[DFT-r2SCAN] YRh3Ge2 (No. 74): resistivity–mean free path product along the worst axis = 88.4 ×10⁻¹⁶ Ω m²
[DFT-r2SCAN] Li4Mg2HgTl (P-4m2): real part of the dielectric constant at a wavelength of 633 nm = -4.3, ε″(633 nm) = 2.5